Calculated properties

| formula | space group | method | result |
|---|---|---|---|
| Ga2Ir4Cu3 | P-3m1, #164 | MACE-MPA-0 (machine-learned potential) | unit-cell volume (9 atoms) 122.0 Å³ |
| CsBaBiThO6 | F-43m | DFT (r2SCAN) | unit cell volume 686.4 Å³; number of formula units Z 4 |
| AgAlSeS | Cc | LAK | cell volume V 382.1 Å³; number of formula units Z 4; volume per atom 23.88 Å³ |
| Rh6CaSbAs3 | P-6m2, #187 | DFT-PBEsol | unit-cell volume (11 atoms) 175.3 Å³ |
| gurimite (V2Ba3O8) | - | r2SCAN+U | unit cell volume (hexagonal axes) 620.1 Å³; number of atoms in the cell 39; volume per atom 15.90 Å³ |
| Ni8Co | I4/mmm, #139 | DFT (r2SCAN) | conventional cell volume (Z = 2) 189.4 Å³; volume per atom 10.52 Å³ |
| VNbO5 | P-1, #2 | DFT (r2SCAN) | volume of the unit cell (Z = 2) 155.3 Å³; volume per atom 11.09 Å³ |
| HgSb3 | I4/mmm, #139 | vdW-DF-cx | volume of the unit cell (8 atoms) 208.6 Å³ |
| ZnInSiN3 | Cc, #9 | DFT-PBEsol | unit-cell volume (24 atoms) 281.9 Å³ |
| Cu5CsO3 | P-3m1, #164 | r2SCAN+U+rVV10 | conventional cell volume 297.4 Å³; number of atoms in the cell 18 |
| AlCo | R-3m, #166 | CHGNet 0.3.0 (machine-learned potential) | cell volume (hexagonal axes, 12 atoms) 156.7 Å³ |
| MoScC2 | P6_3/mmc, #194 | PET-MAD-S 1.6 (machine-learned potential) | unit cell volume 88.51 Å³; number of formula units Z 2 |
| AuLuO2 | P6_3/mmc, #194 | DFT-PBEsol | unit cell volume (Z = 2) 123.0 Å³; volume per atom 15.38 Å³ |
| SrLa2SnO6 | R-3 | WC | cell volume (hexagonal axes) 472.0 Å³; number of formula units Z 3 |
| VI2 | Pnma | r2SCAN+rVV10 | unit-cell volume 377.8 Å³; number of formula units Z 4 |
| GaMgGeN3 | P2_1, #4 | hybrid DFT (HSE06) | cell volume V 139.2 Å³; number of atoms in the cell 12 |